{"formula": "VMoF6", "sg": "P4/mmm", "case": "P4/mmm ordering, 67% unlike pairs", "xc": "DFT (r2SCAN)", "calculated band gap [eV]": 0.00}
{"formula": "KFePO4", "sg": "P21/c", "xc": "hybrid DFT (HSE06)", "calculated band gap [eV]": 3.75}
{"formula": "SrV3O7", "sg": "Pmmn", "xc": "hybrid DFT (HSE06)", "calculated band gap [eV]": 3.74}
{"formula": "Mg3S2Te", "sg": "Immm", "xc": "DFT-PBEsol", "calculated band gap [eV]": 0.86}
{"formula": "hexagonal perovskite Ba5Ta4O15", "xc": "hybrid DFT (HSE06)", "calculated band gap [eV]": 4.63, "expt.": "optical gap = 3.97 eV (hexagonal layered perovskite, powder, 298 K, UV-vis diffuse reflectance)"}
{"formula": "LuTa0.25Nb0.75O4", "sg": "C2/c", "case": "random substitutional alloy", "xc": "hybrid DFT (HSE06)", "calculated band gap [eV]": 5.25}
{"formula": "Gd4Ru6O19", "sg": "I23", "xc": "hybrid DFT (HSE06)", "calculated band gap [eV]": 0.21}
{"formula": "Sc2CSb", "sg": "P63/mmc", "xc": "DFT (r2SCAN)", "calculated band gap [eV]": 0.00}